Computed values

| crystal | space group | system | functional | remark | lowest optical-branch frequency at the BZ center (negative for an imaginary mode) [1/cm] |
|---|---|---|---|---|---|
| Mg3HgS4 | P-43m | - | r2SCAN meta-GGA | doubtful: two programs disagree under PBEsol | 56.13 |
| CaMgSn2O6 | No. 31 | - | MACE-MPA-0 (machine-learned potential) | - | 40.60 |
| CoSb2-type IrN2 | - | - | B3LYP+SOC | - | 174.8 |
| ordered In0.75Ga0.25P0.25Sb0.75 | No. 6 | applied [001]–[010] shear of +1.5% | r2SCAN meta-GGA | - | 30.95 |
| L12 Ni3Fe | Pm-3m | - | EAM (force field) | - | 209.2 |
| Ta2Mo3 | R-3m | on the lattice of V2Mo3 | r2SCAN meta-GGA | - | 185.0 |
| LaFe2Ga2 | No. 139 | - | MACE-MPA-0 (machine-learned potential) | - | 23.20 |
| In2AlGaN3Sb | No. 8 | with the lattice vectors of In2AlGaN3As | PET-MAD-S 1.6 (machine-learned potential) | - | 53.17 |